crystal & symmetry & method & result \\
\hline
rhombohedral VU$_3$K$_3$Se$_8$ & R$\bar{3}$m & r²SCAN+rVV10 & barycentre of the filled part of the V 3d band referenced to the Fermi energy -1.25 eV; per-atom electron population of the occupied Se(4p) states 4.6; barycentre of the filled part of the Se 4p band referenced to the Fermi energy -3.06 eV \\
monoclinic Cr$_2$Tl$_2$GeTe$_6$ & C2/m & r²SCAN+rVV10 & barycentre of the filled part of the Ge 4s band referenced to the Fermi energy -7.81 eV; per-atom electron population of the occupied Ge(4p) states 2.3; per-atom electron population of the occupied Te(5s) states 1.8; barycentre of the filled part of the Te 5s band referenced to the Fermi energy -11.04 eV; per-atom electron population of the occupied Te(5p) states 4.3; barycentre of the filled part of the Te 5p band referenced to the Fermi energy -2.50 eV \\
monoclinic Bi$_3$In$_2$Sr$_2$ & C2/m & r²SCAN+rVV10 & barycentre of the filled part of the Bi 6p band referenced to the Fermi energy -2.39 eV \\
orthorhombic Co$_2$YCP & Cmcm & DFT (r2SCAN) & barycentre of the filled part of the P 3p band referenced to the Fermi energy -5.26 eV \\
rhombohedral Ti$_4$GeTe$_8$ & R3m & r²SCAN+rVV10 & barycentre of the filled part of the Te 5s band referenced to the Fermi energy -11.33 eV; per-atom electron population of the occupied Te(5p) states 4.4; barycentre of the filled part of the Te 5p band referenced to the Fermi energy -2.87 eV \\
monoclinic Y$_4$Sb$_2$AsSe & P2/m & r²SCAN+rVV10 & barycentre of the filled part of the As 4s band referenced to the Fermi energy -11.27 eV; per-atom electron population of the occupied As(4p) states 4.0; barycentre of the filled part of the As 4p band referenced to the Fermi energy -3.16 eV; per-atom electron population of the occupied Se(4p) states 4.7; barycentre of the filled part of the Se 4p band referenced to the Fermi energy -4.85 eV \\
Y6Sb3As2Te & C2/m & r²SCAN+rVV10 & barycentre of the filled part of the Te 5p band referenced to the Fermi energy -4.24 eV \\
monoclinic In$_4$MnLiS$_8$ & Cm & DFT (r2SCAN) & barycentre of the filled part of the S 3p band referenced to the Fermi energy -2.81 eV \\
Pa2CH2 & P-3m1 & DFT (r2SCAN) & barycentre of the filled part of the H 1s band referenced to the Fermi energy -5.27 eV \\
monoclinic Y$_4$As$_2$PTe & P2/m & r²SCAN+rVV10 & barycentre of the filled part of the P 3p band referenced to the Fermi energy -2.96 eV; per-atom electron population of the occupied Te(5s) states 1.6; barycentre of the filled part of the Te 5s band referenced to the Fermi energy -12.67 eV; per-atom electron population of the occupied Te(5p) states 4.5; barycentre of the filled part of the Te 5p band referenced to the Fermi energy -4.29 eV \\
trigonal AgTl$_2$Cs$_3$Br$_9$ & P$\bar{3}$m1 & r²SCAN+rVV10 & barycentre of the filled part of the Ag 4d band referenced to the Fermi energy -3.44 eV; per-atom electron population of the occupied Br(4p) states 5.5; barycentre of the filled part of the Br 4p band referenced to the Fermi energy -2.45 eV \\
tetragonal BiYTe & I4/mmm & r²SCAN+rVV10 & barycentre of the filled part of the Te 5s band referenced to the Fermi energy -11.05 eV; per-atom electron population of the occupied Te(5p) states 4.6; barycentre of the filled part of the Te 5p band referenced to the Fermi energy -2.67 eV \\